DFT results

* NaCuMnTe3 [#11]: r²SCAN+rVV10 total magnetic moment per atom 0.55 μ_B/atom
* Ca6Bi3As [#14]: r²SCAN+rVV10 elastic constant C46 -2.8 GPa
* Li2PtH6 [#225], Cd_Li: HSE06 hybrid DFT (1+/0) thermodynamic transition level above the valence band edge 3.86 eV, (1+/0) thermodynamic transition level below the conduction band edge 0.03 eV
* Fm-3m ErAs(100) deposited on Fm-3m NaBr(100): r²SCAN+rVV10 shortest interfacial contact distance 2.91 Å, interface dipole barrier 1.21 eV
* TiIr [#63]: MS-B86bl (remark: doubtful: it includes the strain energy of another functional's geometry) ΔEf -0.90 eV per atom
* V2Ni9Cu [#123]: r2SCAN meta-GGA total magnon bandwidth W_mag 60 meV
* K2Ba2Fe3Ru5As4P4 [#35], double counting: fixed, bands: r2scan, kelvin: 600: r²SCAN+DMFT at 600 K with a fixed double counting magnetic-ion contribution to the states at the poorer edge of the DMFT gap (0 if there is no gap or a wide band sets it) 0.00 %
* Cs2TlInF6 [#225]: r2SCAN meta-GGA average QTAIM atomic volume of Cs 36.8 Å^3, average QTAIM atomic volume of Tl 26.9 Å^3, average QTAIM atomic volume of In 11.0 Å^3, average QTAIM atomic volume of F 16.7 Å^3